Calculated properties

compound & symmetry & theory & remark & result \\
\hline
TiSi3C4 & P-4m2 & WC & - & unit cell volume (8 atoms) 89.27 Å³ \\
Mg₂Li₅B₃N₆ & #156 & r2SCAN & - & cell volume 167.7 Å³; number of atoms in the cell 16; volume per atom 10.48 Å³ \\
Zn₂SrRb₂Se₃S & #8 & PBEsol & - & cell volume 507.1 Å³; number of formula units Z 2; volume per atom 28.17 Å³ \\
Ga₂La₅ & #72 & PBEsol & - & unit cell volume 800.2 Å³; number of atoms in the cell 28 \\
Gd₂O₂Se₃ & #42 & r2SCAN & - & cell volume 590.5 Å³; number of formula units Z 4 \\
Cr₂B (dichromium boride) & #140 & PBEsol & - & unit cell volume (12 atoms) 109.5 Å³ \\
GaIn₃Sr & #107 & r2SCAN & - & unit cell volume 268.9 Å³; number of atoms in the cell 10 \\
FeLiK₂H₆ & #123 & PBEsol & - & unit cell volume (10 atoms) 112.9 Å³ \\
GdTeF & #129 & HSE06 & - & unit-cell volume 127.2 Å³; number of formula units Z 2; volume per atom 21.20 Å³ \\
PbTiTeO6 & P-31c & r2SCAN & - & unit cell volume (Z = 2) 253.4 Å³; volume per atom 14.08 Å³ \\
MoPtS₄ & #187 & GFN1-xTB (tight binding) & doubtful: it relaxed to a cell whose proportions differ from the given one's by over 8% & unit cell volume (6 atoms) 102.8 Å³; volume per atom 17.13 Å³ \\
bixbyite-type iron(III) oxide & - & r2SCAN & - & unit-cell volume 843.4 Å³; number of formula units Z 16 \\